Simulation summary

PET-OMAD-S (machine-learned potential) predicts that TiVC (space group Cm) has a Voigt–Reuss–Hill shear modulus of 114.0 GPa, a Hill Young's modulus EH of 288.8 GPa, an isotropic Poisson ratio (VRH) of 0.266, a polycrystalline longitudinal sound velocity of 8.210 km s⁻¹, an aggregate shear-wave velocity VS of 4.635 km s⁻¹ and a Debye temperature derived from elastic moduli of 678.9 K.

PET-MAD-S 1.6 (machine-learned potential) gives Cd2GeSiSb4 (space group I-4) a Voigt–Reuss–Hill shear modulus of 23.18 GPa, a Hill Young's modulus EH of 59.83 GPa, a stiffness matrix element C11 of 70.16 GPa, a stiffness matrix element C12 of 37.29 GPa, a stiffness matrix element C13 of 37.39 GPa and a stiffness matrix element C33 of 64.22 GPa.

r2SCAN gives Ga3AlPAs3 (space group P3m1) a Voigt–Reuss–Hill shear modulus of 47.92 GPa, a Hill Young's modulus EH of 119.0 GPa, a stiffness matrix element C11 of 146.8 GPa, a stiffness matrix element C12 of 48.67 GPa and a stiffness matrix element C13 of 31.62 GPa.

SevenNet-0 (machine-learned potential) predicts that LaCu2InO4 (space group P-3m1) has a Voigt–Reuss–Hill shear modulus of 19.73 GPa, a Hill Young's modulus EH of 55.53 GPa, a stiffness matrix element C11 of 122.6 GPa, a stiffness matrix element C12 of 72.55 GPa, a stiffness matrix element C13 of 80.51 GPa and a stiffness matrix element C33 of 221.3 GPa.

SevenNet-0 (machine-learned potential) gives Mg2HgCdTe4 (space group P3m1) a Voigt–Reuss–Hill shear modulus of 10.97 GPa, a Hill Young's modulus EH of 29.92 GPa, a stiffness matrix element C11 of 51.93 GPa, a stiffness matrix element C12 of 30.99 GPa, a stiffness matrix element C13 of 26.18 GPa and a stiffness matrix element C33 of 57.37 GPa.

PET-OMat-S (machine-learned potential) gives MgScAg2 (space group P4/mmm) (on the lattice of MgYAg2) a Voigt–Reuss–Hill shear modulus of 18.96 GPa, a Hill Young's modulus EH of 49.52 GPa, a stiffness matrix element C11 of 56.44 GPa, a stiffness matrix element C12 of 30.35 GPa, a stiffness matrix element C13 of 38.07 GPa and a stiffness matrix element C33 of 59.87 GPa.

SevenNet-l3i5 (machine-learned potential) gives Mg4La6GaSn (space group Cmmm) (1 + 1 superlattice) a Voigt–Reuss–Hill shear modulus of 9.13 GPa, a Hill Young's modulus EH of 25.31 GPa, an isotropic Poisson ratio (VRH) of 0.385, a polycrystalline longitudinal sound velocity of 3.109 km s⁻¹, an aggregate shear-wave velocity VS of 1.342 km s⁻¹ and a Debye temperature derived from elastic moduli of 144.4 K.

PET-OMAD-S (machine-learned potential) predicts that In2B4P3Sb3 (space group P3m1) has a Voigt–Reuss–Hill shear modulus of 49.03 GPa, a Hill Young's modulus EH of 123.8 GPa, a stiffness matrix element C11 of 148.1 GPa, a stiffness matrix element C12 of 51.69 GPa, a stiffness matrix element C13 of 45.31 GPa and a stiffness matrix element C33 of 206.3 GPa.